compound & space group & functional & remark & highest zone-center phonon [cm⁻¹] \\
\hline
Na3Ca3GaP4 & P63mc & r²SCAN & without LO-TO splitting & 336 \\
tetragonal SrNa$_2$SbH & P4/mmm & PET-MAD-S 1.6 (machine-learned potential) & without LO-TO splitting & 815 \\
tetragonal RhGaMgO$_4$ & P4$_1$22 & r²SCAN & without LO-TO splitting & 658 \\
Ta4N3 & I4/mmm & r²SCAN & without LO-TO splitting & 641 \\